{"compound": "non-crystalline ZnSnO (atomic ratio Zn:Sn:O = 20:20:60)", "system": "Hf replacing Sn (Hf_Sn)", "method": "HSE06 hybrid DFT", "remark": "this method failed its lab check; a learned potential made the glass", "SD of the (+1/0) level above EV over sites [eV]": 0.22}
{"compound": "non-crystalline LaO (atomic ratio La:O = 40:60)", "system": "Gd replacing La (Gd_La)", "method": "HSE06 hybrid DFT", "remark": "this method failed its lab check; a learned potential made the glass; the carrier often lies away from the defect", "SD of the (0/-1) level above EV over sites [eV]": 0.14}